DFT results

Crystal & Symmetry & lab value & Method & Result \\
\hline
CuAlSeS & Cc & - & DFT-r2SCAN & refractive indices for light polarised (at θ = 32° from z and φ = 180° from x) 2.520; refractive indices for light polarised (along b) 2.550; refractive indices for light polarised (at θ = 58° from z and φ = 0° from x) 2.562 \\
Ag2MgGeS4 & I-4 & - & DFT-r2SCAN & refractive indices for light polarised (across c) 2.411; refractive indices for light polarised (along c) 2.353 \\
BiSc3(BO3)4 & R32 & - & DFT-r2SCAN & refractive indices for light polarised (across c) 1.986; refractive indices for light polarised (along c) 1.897 \\
ordered Ga0.5Al0.5P & P-4m2 & - & DFT-r2SCAN & refractive indices for light polarised (across c) 2.887; refractive indices for light polarised (along c) 2.884 \\
ordered AgBSe1.5S0.5 & C2 & - & DFT-r2SCAN & refractive indices for light polarised (at θ = 87° from z and φ = 0° from x) 2.694; refractive indices for light polarised (along b) 2.867; refractive indices for light polarised (at θ = 3° from z and φ = 180° from x) 2.877 \\
ZnMo2O7 & P2_1 & - & DFT-r2SCAN & refractive indices for light polarised (along b) 1.839; refractive indices for light polarised (at θ = 74° from z and φ = 180° from x) 1.884; refractive indices for light polarised (at θ = 16° from z and φ = 0° from x) 1.938 \\
KPrSiS4 & P21 & - & r2SCAN and r2SCAN+rVV10 & refractive indices for light polarised (at θ = 3° from z and φ = 0° from x) 1.943; refractive indices for light polarised (along b) 2.147; refractive indices for light polarised (at θ = 87° from z and φ = 180° from x) 2.199 \\
BaCa2Y6O12 & P-6 & - & DFT-r2SCAN & refractive indices for light polarised (across c) 1.969; refractive indices for light polarised (along c) 2.001 \\
CaTiGe2O7 & C2 & - & DFT-r2SCAN & refractive indices for light polarised (at θ = 39° from z and φ = 180° from x) 1.954; refractive indices for light polarised (along b) 1.964; refractive indices for light polarised (at θ = 51° from z and φ = 0° from x) 2.001 \\
Bi6ZrO8(PO4)2 & C2 & - & DFT-r2SCAN & refractive indices for light polarised (at θ = 83° from z and φ = 180° from x) 2.091; refractive indices for light polarised (along b) 2.179; refractive indices for light polarised (at θ = 7° from z and φ = 0° from x) 2.214 \\
SrAg2F8 & I422 & - & DFT-r2SCAN & refractive indices for light polarised (across c) 1.573; refractive indices for light polarised (along c) 1.638 \\
ordered AgGa0.5Al0.5S2 & I-4 & - & DFT-r2SCAN & refractive indices for light polarised (across c) 2.415; refractive indices for light polarised (along c) 2.346 \\
W3Te2Se4 & P-6m2 & - & DFT-r2SCAN & refractive indices for light polarised (across c) 3.951; refractive indices for light polarised (along c) 2.450 \\
strontium orthogermanate & Pna2_1 & - & DFT-r2SCAN & refractive indices for light polarised (along a) 1.807; refractive indices for light polarised (along b) 1.793; refractive indices for light polarised (along c) 1.789 \\
BaAu2GeSe2S2 & C2 & - & DFT-r2SCAN & refractive indices for light polarised (at θ = 52° from z and φ = 0° from x) 2.467; refractive indices for light polarised (along b) 2.574; refractive indices for light polarised (along c) 2.779 \\
lithium beryllium silicate & C222_1 & Li2BeSiO4 (liberite, Pc): refractive index 1.638 (at 589 nm, greatest principal value), refractive index 1.622 (at 589 nm, least principal value) & DFT-r2SCAN & refractive indices for light polarised (along a) 1.624; refractive indices for light polarised (along b) 1.632; refractive indices for light polarised (along c) 1.611 \\
stannite CuZn2InS4 & I-42m & - & DFT-r2SCAN & refractive indices for light polarised (across c) 2.575; refractive indices for light polarised (along c) 2.547 \\
CsSbClF3 & I-42m & - & DFT-r2SCAN & refractive indices for light polarised (across c) 1.715; refractive indices for light polarised (along c) 1.527 \\
BaSrMgSbP & Cmc2_1 & - & r2SCAN and r2SCAN+rVV10 & refractive indices for light polarised (along a) 2.833; refractive indices for light polarised (along b) 2.806; refractive indices for light polarised (along c) 2.853 \\
MgBeSe2 & Cm & - & DFT-r2SCAN & refractive indices for light polarised (at θ = 63° from z and φ = 0° from x) 2.214; refractive indices for light polarised (at θ = 27° from z and φ = 180° from x) 2.222; refractive indices for light polarised (along b) 2.225 \\
Sr3GeSe4 & Pmm2 & - & r2SCAN and r2SCAN+rVV10 & refractive indices for light polarised (along a) 2.780; refractive indices for light polarised (along b) 2.501; refractive indices for light polarised (along c) 2.455 \\
chalcopyrite BeSiAs2 & I-42d & - & DFT-r2SCAN & refractive indices for light polarised (across c) 3.099; refractive indices for light polarised (along c) 3.115 \\